{"compound": "chalcopyrite MgSiAs2", "space_group": "I-42d", "method": "PET-OMat-S+D3(BJ) (machine-learned potential)", "cell volume (16 atoms) [Å³]": 370.8}
{"compound": "MoNiTi2", "space_group": "Fm-3m", "method": "OFR2", "unit cell volume (Z = 4) [Å³]": 227.3}
{"compound": "Ga4AlSb5", "space_group": "I-4", "method": "PBEsol", "unit cell volume (20 atoms) [Å³]": 574.7}
{"compound": "Ge9Sn", "space_group": "R3m", "method": "PET-OMAD-S (machine-learned potential)", "volume of the unit cell (hexagonal axes) [Å³]": 718.5, "number of atoms in the cell": 30, "volume per atom [Å³]": 23.95}
{"compound": "Cl4MnTi", "space_group": "P2/m", "method": "r²SCAN+U+rVV10", "cell volume V [Å³]": 137.2, "number of formula units Z": 1}
{"compound": "Cd2Se2TeZn", "space_group": "Imm2", "method": "HSE06", "unit cell volume [Å³]": 347.4, "number of formula units Z": 2}
{"compound": "H2N2TiZr", "space_group": "P4mm", "method": "PBEsol", "conventional cell volume [Å³]": 62.04, "number of atoms in the cell": 6}
{"compound": "CdSe2Te6Zn7", "space_group": "Pmm2", "method": "PBEsol", "conventional cell volume [Å³]": 434.7, "number of atoms in the cell": 16}
{"compound": "BiLu2O8P", "space_group": "C2", "method": "r²SCAN+rVV10", "unit cell volume [Å³]": 279.9, "number of formula units Z": 2}
{"compound": "TaMo2", "space_group": "I4/mmm", "method": "PBEsol", "unit cell volume (6 atoms) [Å³]": 95.96, "volume per atom [Å³]": 15.99}
{"compound": "H3LiO6Ti2", "space_group": "Cm", "method": "r2SCAN", "volume of the conventional unit cell [Å³]": 223.7, "number of formula units Z": 2}
{"compound": "BaF8MnSn2", "space_group": "P-1", "method": "r²SCAN+U+rVV10", "cell volume V [Å³]": 186.5, "number of formula units Z": 1}
{"compound": "SrInSn", "space_group": "P63/mmc", "method": "r2SCAN", "unit cell volume (Z = 4) [Å³]": 379.5}
{"compound": "C3SiTaTi", "space_group": "P3m1", "method": "PET-OMat-S (machine-learned potential)", "volume of the conventional unit cell (Z = 1) [Å³]": 75.96}
{"compound": "InHfTaO6", "space_group": "P42nm", "method": "r2SCAN", "unit cell volume [Å³]": 223.0, "number of atoms in the cell": 18}
{"compound": "Ag8Al6F32InTc", "space_group": "P-1", "method": "r2SCAN", "volume of the conventional unit cell (Z = 1) [Å³]": 589.4}
{"compound": "Mg2O3V", "space_group": "C2/m", "method": "MS1", "unit cell volume [Å³]": 114.9, "number of formula units Z": 2}
{"compound": "Cu8NiRh", "space_group": "P2/m", "method": "HSE06", "conventional cell volume [Å³]": 119.7, "number of atoms in the cell": 10}
{"compound": "wurtzite InP", "space_group": "P63mc", "method": "PET-OMat-S (machine-learned potential)", "conventional cell volume (4 atoms) [Å³]": 105.8, "volume per atom [Å³]": 26.45}
{"compound": "B8MgTa3", "space_group": "P6/mmm", "method": "BLYP", "unit cell volume (Z = 1) [Å³]": 115.4}
{"compound": "Ag8Rh", "space_group": "I4/mmm", "method": "r2SCAN", "volume of the unit cell (Z = 2) [Å³]": 302.8}
{"compound": "AgK2Sb", "space_group": "Cmcm", "method": "r2SCAN", "conventional cell volume (Z = 4) [Å³]": 548.0}
{"compound": "NaCl-type BrTl", "method": "PBEsol", "unit cell volume [Å³]": 280.8, "number of atoms in the cell": 8, "volume per atom [Å³]": 35.10}
{"compound": "Ba4C2CuNaO10", "space_group": "I-42m", "method": "PBEsol", "unit cell volume [Å³]": 512.5, "number of formula units Z": 2, "volume per atom [Å³]": 14.24}